{"formula": "film of cubic CaO(100) on tetragonal CuGaTe2(110)", "xc": "r²SCAN+rVV10 with HSE06 band edges", "valence-band offset (CaO minus CuGaTe2) [eV]": -1.57, "conduction-band offset (CaO minus CuGaTe2) [eV]": 2.54}
{"formula": "P-1 HfZrO4(001) [baddeleyite (001)] on Pca21 ZrO2(100)", "xc": "r²SCAN+rVV10 with HSE06 band edges", "valence-band offset (HfZrO4 minus ZrO2) [eV]": 0.24, "conduction-band offset (HfZrO4 minus ZrO2) [eV]": 0.10}
{"formula": "film of tetragonal CaO2(001) on cubic Mg2Si(111)", "xc": "r²SCAN+rVV10 with HSE06 band edges", "valence-band offset (CaO2 minus Mg2Si) [eV]": -3.51, "conduction-band offset (CaO2 minus Mg2Si) [eV]": 1.07}
{"formula": "film of chalcopyrite CaGeN2(110) on trigonal Pr2O3(0001)", "xc": "r²SCAN+rVV10 with HSE06 band edges", "remark": "4f levels left out", "valence-band offset (CaGeN2 minus Pr2O3) [eV]": 1.24, "conduction-band offset (CaGeN2 minus Pr2O3) [eV]": 0.0508}
{"formula": "I-42d ZnSnAs2(100) on P-4m2 InGaP2(001) [zincblende (100)], fit 4", "xc": "r²SCAN+rVV10 with HSE06 band edges", "remark": "not checked against measurements", "valence-band offset (ZnSnAs2 minus InGaP2) [eV]": 0.51, "conduction-band offset (ZnSnAs2 minus InGaP2) [eV]": -0.62}
{"formula": "film of orthorhombic BaSiN2(010) on tetragonal CuBSe2(101)", "xc": "r²SCAN+rVV10 with HSE06 band edges", "valence-band offset (BaSiN2 minus CuBSe2) [eV]": 0.91, "conduction-band offset (BaSiN2 minus CuBSe2) [eV]": 2.71}
{"formula": "film of tetragonal AlInAs2(100) [zincblende (110)] on tetragonal InGaAs2(100) [zincblende (110)]", "xc": "r²SCAN+rVV10 with dielectric-dependent hybrid r²SCAN band edges", "remark": "not checked against measurements", "valence-band offset (AlInAs2 minus InGaAs2) [eV]": -0.33, "conduction-band offset (AlInAs2 minus InGaAs2) [eV]": 0.68}
{"formula": "film of orthorhombic PtO2(010) on hexagonal WSe2(0001)", "xc": "r²SCAN+rVV10 with HSE06 band edges", "valence-band offset (PtO2 minus WSe2) [eV]": -1.07, "conduction-band offset (PtO2 minus WSe2) [eV]": -0.373}